DFT results

compound; space group; system; method; remark; result
CuO₄S; Pnma; -; r2SCAN; -; "electrons per atom (filled shells, Cu 3d) 9.2; band centre from the valence band top (filled shells, Cu 3d) -2.01 eV; electrons per atom (filled shells, S 3p) 1.2; band centre from the valence band top (filled shells, S 3p) -7.10 eV; electrons per atom (filled shells, O 2p) 4.9; band centre from the valence band top (filled shells, O 2p) -3.95 eV"
BiBrO₂Sr; Cmcm; -; r2SCAN; -; "field gradient Vzz (Sr) 4.33 ×10²¹ V/m²; field gradient's asymmetry (Sr) 0.36; quadrupole coupling size (Sr) 31.9 MHz; highest NQR line (Sr) 5.26 MHz; field gradient Vzz (Bi) -37.2 ×10²¹ V/m²; field gradient's asymmetry (Bi) 0.34"
bismuth cadmium iridium oxide (BiCdIrO₆); P3̄1c; -; HSE06; -; theoretical least direct gap 0.89 eV
glassy O₀.₆₆₆₇Hf₀.₃₃₃₃; -; holes trapped by the film itself; HSE06; "this method missed its lab check; a learned potential made the glass; only 2 of 6 sites gave a value"; standard deviation over sites of the vertical level above valence band (charge +2 to +1) 0.18 eV
Fe-Pt-Cu compound FePt₅Cu₂; I4/mmm; -; r2SCAN; -; "sizes of spin moments (with spin-orbit coupling, Fe) 3.54 μB; net spin moment (with spin-orbit coupling) 5.13 μB per formula unit"
Sr7Bi3O2; I4/mmm; (103) surface, ending in half a plane of Bi over Sr; r2SCAN+rVV10; -; surface energy 0.59 J/m²
As₂Ba₂Ge; P2₁/c; S at the As position (SAs), 4e (0.24, 0.6, 0.66); DD-RSH-CAM; further charges may be stable; "transition level above valence band (+1/-1) 0.80 eV; transition level below conduction band (+1/-1) 0.20 eV"
InGaO3; R-3; -; r2SCAN; -; "mean phonon frequency (In) 177 cm-1; mean phonon frequency (Ga) 228 cm-1; mean phonon frequency (O) 453 cm-1"
Ti-Co compound Ti₃Co₅; Cmmm; -; r2SCAN; -; "elastic constant (C11) 254 GPa; elastic constant (C12) 135 GPa; elastic constant (C13) 124 GPa; elastic constant (C22) 275 GPa; elastic constant (C23) 103 GPa; elastic constant (C33) 296 GPa"
O₂₄P₆Ti₃W; R3; vacancy on the O sublattice (VO), 9b site (0.02, 0.82, 0.05); r2SCAN with HSE06 band edges; further charges may be stable; emission width at 300 K (hole capture at charge +1) 0.73 eV
Sr-Au-Ga compound Sr₂Au₃Ga₆; P6̄2m; -; r2SCAN; -; "states at the Fermi level per eV per atom of its element (Sr 4d) 0.35; states at the Fermi level per eV per atom of its element (Au 5d) 0.085; states at the Fermi level per eV per atom of its element (Ga 4s) 0.048; states at the Fermi level per eV per atom of its element (Ga 4p) 0.41"
CrTa2O5N; Cmmm; -; r2SCAN+U; -; "mean Bader charge (Cr) 1.90 e; mean Bader charge (Ta) 2.96 e; mean Bader charge (O) -1.27 e; mean Bader charge (N) -1.47 e"
V2H; C2/m; -; PBEsol+DMFT; -; "largest lasting moment of a d shell in the paramagnet 0.209 μB; largest instantaneous moment of a d shell 1.862 μB; mass enhancement of the quasiparticles 1.294"
calcium hafnium zirconium arsenide (Ca₃Hf₂ZrAs₆); C2/m; -; r2SCAN; -; "electrons per atom (filled shells, Hf 5d) 2.7; electrons per atom (filled shells, Zr 4d) 2.8; electrons per atom (filled shells, As 4s) 1.6; band centre from the Fermi level (filled shells, As 4s) -10.65 eV; electrons per atom (filled shells, As 4p) 4.3; band centre from the Fermi level (filled shells, As 4p) -2.56 eV"
sodium lanthanum selenide (NaLaSe₂); R3̄m; -; r2SCAN; -; net moment 0.00 μB per atom
lutetium cobalt silicide (LuCoSi); Pnma; -; r2SCAN+SOC; -; orbital moments (spins along c, Co) 0.049 μB